DFT results

- Ag2 Hg1 S1 Sn1 Te3 [P1]: r2SCAN+rVV10 magnetization M 0.00 Bohr magnetons per atom
- CuFe2(P2O7)2 [P21/c]: r2SCAN+U magnetization M 0.43 Bohr magnetons per atom
- Hf4 S8 Zn1 [F-43m]: r2SCAN+rVV10 magnetization M 0.00 Bohr magnetons per atom
- Be2 Ga1 Li1 Te4 [I-42m]: DFT (r2SCAN) magnetization M 0.00 Bohr magnetons per atom
- Ag2 Cu1 F4 [C2/m]: DFT (r2SCAN) magnetization M 0.00 Bohr magnetons per atom
- YRuO3 [Pnma]: DFT (r2SCAN) magnetization M 0.20 Bohr magnetons per atom
- Mn3Fe(PO4)6 [R3]: r2SCAN+U magnetization M 0.32 Bohr magnetons per atom
- F1 Ir1 S1 [Pmn2_1]: r2SCAN+rVV10 magnetization M 0.00 Bohr magnetons per atom
- β-Nb3Br8: vdW-DF3-opt2 magnetization M 0.00 Bohr magnetons per atom
- Cr1 Eu1 O3 [Pnma]: r2SCAN+U magnetization M 1.20 Bohr magnetons per atom
- Ga3 Mo1 Zr1 [Cm]: DFT (r2SCAN) magnetization M 0.00 Bohr magnetons per atom
- Fe2 Ga3 O12 Y3 [Ia-3d]: r2SCAN+U magnetization M 0.00 Bohr magnetons per atom
- Se2 V1 [P6_3/mmc], on the lattice of VS2: r2SCAN+rVV10 magnetization M 0.31 Bohr magnetons per atom
- ordered W0.6Mo0.4O3 [P2_1/m]: r2SCAN+U+rVV10 magnetization M 0.00 Bohr magnetons per atom
- Fe1 Ge3 Mn5 [P6_3/mcm]: DFT (r2SCAN) (remark: the magnetic order is undecided) magnetization M 0.00 Bohr magnetons per atom
- ordered Sr0.5Ca0.5CuF4 [I-4]: DFT (r2SCAN) magnetization M 0.00 Bohr magnetons per atom
- Ni5 Ru4 [I4/mmm], on the lattice of Ru4Ir5: DFT-PBEsol magnetization M 0.26 Bohr magnetons per atom
- LiTe3 [Im-3m]: r2SCAN+rVV10 magnetization M 0.00 Bohr magnetons per atom
- Ir3 Ni1 [I4/mmm]: DFT (r2SCAN) magnetization M 0.32 Bohr magnetons per atom
- NiPt4Cu4 [I4/mmm]: DFT (r2SCAN) magnetization M 0.00 Bohr magnetons per atom
- Al4 Fe1 Mn2 Si2 [I4/mmm]: DFT (r2SCAN) magnetization M 0.00 Bohr magnetons per atom
- Ir2 La1 V2 [I4/mmm]: DFT (r2SCAN) magnetization M 0.00 Bohr magnetons per atom
- Lu2 Se3 [P-1]: DFT (r2SCAN) magnetization M 0.00 Bohr magnetons per atom
- B4 Co1 Mn7 [Amm2], on the lattice of CoNi7B4: DFT-PBEsol (remark: doubtful) magnetization M 0.21 Bohr magnetons per atom